First-principles data

| Formula | Symmetry | Functional | Remark | Energy of mixing from La and Y in the Fm-3m structure [meV/atom] |
|---|---|---|---|---|
| LaY | P4/mmm | PET-OMAD-S (machine-learned potential) | doubtful: the cell and its end members may not have kept one structure | 67.00 |